DFT results

When ZnInAlTeSe3 (P1) is calculated with r²SCAN+rVV10 and r²SCAN (remark: signs depend on the cell's orientation), the piezoelectric strain coefficient (d11) is -1.3 pC/N, the piezoelectric strain coefficient (d12) is 0.2 pC/N, the piezoelectric strain coefficient (d13) is 0.8 pC/N, the piezoelectric strain coefficient (d14) is 4.7 pC/N, the piezoelectric strain coefficient (d15) is 1.3 pC/N and the piezoelectric strain coefficient (d16) is -0.2 pC/N.